Calculated properties

compound; space group; method; remark; result
BaYFeO₄; No. 62; r2SCAN+U; -; total magnetic moment per formula unit 0.00 μB
Y₃AlSi₅; No. 189; PBEsol; -; magnetic moment per formula unit 0.00 μB
ZnFeC₂O₆; No. 148; AM05+U; other calculations of this phase find no net moment; net magnetic moment 4.0 μB per formula unit
O1-nickel(IV) oxide; -; r2SCAN+U; -; net magnetisation per formula unit 0.00 Bohr magnetons
Pr₂PdSb₄; No. 115; PBEsol; 4f moments left out; magnetic moment 0.00 μB/formula unit
KZnSn; P4/nmm; r2SCAN; -; total spin moment 0.00 μB/formula unit
Nb₄Os₇Si₆; No. 229; PBE; -; total magnetic moment 0.00 μB/formula unit
vanadium dibromide; No. 227; r2SCAN+U+rVV10; -; magnetic moment 0.00 μB/formula unit
NiVOF₅; No. 145; r2SCAN; another spin order may be lower; magnetic moment per formula unit 0.66 μB
In₈SbP₇; No. 216; r2SCAN+rVV10; -; total magnetic moment 0.00 μB per formula unit
PtFe; No. 221; PBE; not the ground state; total magnetic moment per formula unit 3.41 μB
CoRhIrPt; No. 99; r2SCAN; -; total magnetic moment per formula unit 0.00 μB
NdZnAsO; No. 129; r2SCAN+rVV10; 4f moments left out; net moment per formula unit 0.00 μB
Mn2CoPb3; Cmmm; AM05; -; net magnetic moment 6.63 μB per formula unit
TlPb₁₅Te₁₆; No. 229; r2SCAN; -; magnetic moment per formula unit 0.00 μB
EuOs4Sb12; Im-3; PBE0; in its own antiferromagnetic order; magnetic moment per formula unit 0.00 μB